Calculated properties

AgCuZnSnTe$_4$ (I$\bar{4}$, no. 82) (carriers: holes, per-atom: 0.1) was studied in r²SCAN, where its superconducting T$_c$ at 0.1 holes/atom (r2SCAN) equals 0.0 K, its superconducting T$_c$ from an anisotropic r2SCAN calculation at a hole concentration of 0.1 per atom equals 0.0 K, its EPC constant λ at a p-type doping level of 0.1 holes/atom (r2SCAN) equals 0.22 and its r2SCAN logarithmically averaged phonon energy ħω_log at a doping of 0.1 holes per atom equals 7.4 meV.